DFT results

1. Rb₂BeO₂ in P2₁/c: r2SCAN distance between the nearest beryllium and oxygen atoms 1.49 Å, distance between the nearest rubidium and oxygen atoms 2.79 Å
2. CuPS₃ in P4₂/mnm, hole carriers: HSE06+SOC Seebeck coefficient at 600 K and a carrier concentration of 1e+18 cm⁻³ 745 μV/K, Seebeck coefficient at 600 K and a carrier concentration of 1e+19 cm⁻³ 547 μV/K, Seebeck coefficient at 600 K and a carrier concentration of 1e+20 cm⁻³ 350 μV/K, Seebeck coefficient at 600 K and a carrier concentration of 1e+21 cm⁻³ 165 μV/K